Calculated properties

| Compound | Symmetry | Method | Spin wave (SW) bandwidth WSW [meV] |
|---|---|---|---|
| monoclinic potassium hexabromoiridate(IV) (K2IrBr6) | C2/m | r2SCAN | 167 |